Calculated properties

monoclinic RbCoFeCl$_6$ (No. 5) was studied in r²SCAN+U+rVV10, where its energy above hull equals 30 meV/atom and its density equals 2.78 g/cm³.
A substitutional Cl impurity at the O site in orthorhombic Zr$_2$WO$_4$(PO$_4$)$_2$ (site 8d at 0.15 0.04 0.93) was studied in r²SCAN with HSE06 band edges, where its transition level above valence band (+1/0) equals 3.75 eV and its transition level below conduction band (+1/0) equals 1.52 eV.
rhombohedral Nb$_3$W$_5$ (11$\bar{2}$0) (No. 166) was studied in r2SCAN, where its surface energy equals 3.0 J/m².
Within r2SCAN, tetragonal Ca$_2$Pd$_4$AlSn$_3$ (No. 115) is found to have a width of hyperbolic range of 0.00 eV and a mean interband ε2 from 800 to 2500 nm of 34.
Within r2SCAN, orthorhombic LaZn$_4$ (No. 63) is found to have a unscreened plasma energy of free electrons of 3.93 eV, a least unscreened plasma energy over polarisations of 3.70 eV, a lowest plasmon of 12.51 eV, a plasmonic quality −ε1/ε2 at 633 nm of 0.28, a sunlight absorbed by an opaque piece of 35 % and a daylight through a 10 nm film of 26 %.
A Ti–N defect pair (Ti$_{\mathrm{Si}}$–N$_{\mathrm{C}}$) in 4H-SiC (No. 186) was studied in HSE06, where its net spin moment (charge +1) equals 0 μB and its net spin moment (charge 0) equals 1 μB.
monoclinic Rb$_2$Cu$_2$GeCl$_6$ (No. 12) was studied in r²SCAN+rVV10, where its electrons per atom (filled shells, Ge 4p) equals 1.5, its electrons per atom (filled shells, Cl 3p) equals 5.6 and its band centre from the valence band top (filled shells, Cl 3p) equals -3.73 eV.
tetragonal Nb$_5$Cu$_4$Ge$_4$ (No. 87) was studied in r2SCAN, where its quadrupole coupling size (Ge) equals 10.6 MHz and its highest NQR line (Ge) equals 1.74 MHz.